Formula & Symmetry & Case & Functional & Remark & Result \\
\hline
orthorhombic PbCd2S3 & Imm2, no. 44 & uniaxially strained by +4.5% along [001] & HISS & - & computed band gap 2.62 eV \\
hexagonal SnTa3S6 & P63/mcm, no. 193 & - & DFT (r2SCAN) & - & shear modulus 46.8 GPa; Young's modulus 115 GPa; Poisson ratio 0.23; density 6.69 g/cm³; hydrostatic bulk modulus 66.5 GPa; universal anisotropy index 0.94 \\
monoclinic Y6P3TeSe2 & C2/m, no. 12 & - & DFT (r2SCAN) & - & elastic constant (C46) -8.4 GPa \\
EuNpO4 & R-3m & - & DFT (r2SCAN) & - & site moments (Eu) 6.08 μB \\
tetragonal LiY(BH4)4 & P-42m, no. 111 & - & r2SCAN+rVV10 & has imaginary modes & most imaginary phonon frequency -124 cm-1; highest phonon frequency 2590 cm-1 \\
Ag2InGaS4 & I-4 & Si on Ga's site & hybrid DFT (HSE06) & - & transition level above valence band (+1/0) 1.80 eV; transition level below conduction band (+1/0) 0.03 eV \\
Fr3Sr2F7 & I4/mmm & - & hybrid DFT (HSE06) & - & computed least direct gap 7.37 eV; computed band gap with spin-orbit coupling 7.09 eV; computed least direct gap with spin-orbit coupling 7.14 eV \\
rhombohedral Zr3Co7Ni2 & R-3m, no. 166 & - & DFT (r2SCAN) & - & electrons per atom (filled shells, Zr 4d) 3.2; band centre from the Fermi level (filled shells, Zr 4d) -2.66 eV; electrons per atom (filled shells, Co 3d) 7.8; band centre from the Fermi level (filled shells, Co 3d) -2.58 eV; electrons per atom (filled shells, Ni 3d) 8.8; band centre from the Fermi level (filled shells, Ni 3d) -2.10 eV \\
tetragonal Sr2In7Sn & P-4m2, no. 115 & - & DFT (r2SCAN) & - & states at Fermi level with spin-orbit coupling 0.26 per eV per atom \\
tetragonal Al5N4As & I-4m2, no. 119 & - & DFT (r2SCAN) & without LO-TO splitting & top optical phonon 759 cm⁻¹ \\
rhombohedral Zr3TaN4 & R-3m, no. 166 & - & DFT (r2SCAN) & - & net moment 0.00 μB per atom \\
Cu2FeSiSe4 & I-42m & at 300 K & DFT (r2SCAN) & - & frequency below which heat is carried in 100 nm grains (50%) 48 cm-1; frequency below which heat is carried in 100 nm grains (90%) 109 cm-1 \\
hexagonal Fe(BF4)3 & P63/m, no. 176 & - & r2SCAN+U+rVV10 & - & bulk over shear modulus 1.73; longitudinal sound speed 4.05 km/s; transverse sound speed 2.32 km/s; mean sound speed 2.58 km/s; Debye temperature 344 K; minimum lattice thermal conductivity 0.97 W/(m K) \\
LaYNi4Sn2 & P-6m2 & - & DFT (r2SCAN) & - & width of hyperbolic range 0.00 eV; mean interband ε2 from 800 to 2500 nm 18 \\
cubic ZrPtCuAl & F-43m, no. 216 & - & DFT (r2SCAN) & - & nearest neighbours (Cu–Al) 2.74 Å; nearest neighbours (Pt–Al) 2.74 Å; nearest neighbours (Zr–Pt) 2.74 Å \\
orthorhombic Sn3B3O7F & Pna21, no. 33 & - & DFT (r2SCAN) & - & electron mass (along b) 1.6 m_e; electron mass (along c) 2.2 m_e; electron mass (along a) 2.9 m_e \\